DFT results

| Compound | Symmetry | Theory | Vibrational free energy at 50 K [meV per atom] | Vibrational free energy at 100 K [meV per atom] | Vibrational free energy at 200 K [meV per atom] | Vibrational free energy at 298 K [meV per atom] | Vibrational free energy at 600 K [meV per atom] | Vibrational free energy at 1000 K [meV per atom] |
|---|---|---|---|---|---|---|---|---|
| matlockite-type GdOCl | - | r2SCAN | 44 | 41 | 26 | 2 | -114 | -326 |
| K2SmP2S7 | C2 | r2SCAN+rVV10 | 43 | 39 | 21 | -7 | -131 | -354 |
| Al2SbAs | I-42d | r2SCAN+rVV10 | 40 | 37 | 21 | -5 | -126 | -344 |
| alpha-LiFe5O8 | - | r2SCAN+U | 68 | 68 | 61 | 47 | -31 | -190 |
| BaAg2S2 | P-3m1 | r2SCAN | 21 | 14 | -14 | -54 | -219 | -497 |
| schaurteite (Ca3Ge(SO4)2(OH)6·3H2O) | - | r2SCAN | 162 | 161 | 154 | 142 | 79 | -50 |
| MnGa2Se4 | I-4 | r2SCAN | 28 | 24 | 2 | -30 | -173 | -421 |
| Sc2Ti4O9 | Cc | r2SCAN+U | 68 | 67 | 61 | 48 | -29 | -186 |
| BaMnB2O5 | P21/c | r2SCAN+U | 93 | 91 | 82 | 66 | -14 | -172 |
| chalcopyrite LiInTe2 | I-42d | r2SCAN+rVV10 | 27 | 20 | -6 | -43 | -198 | -464 |
| quadruple perovskite CaCu3Ru4O12 | - | r2SCAN | 65 | 64 | 57 | 41 | -42 | -208 |
| NaBaBO3 | C2/m | r2SCAN | 77 | 75 | 63 | 43 | -51 | -228 |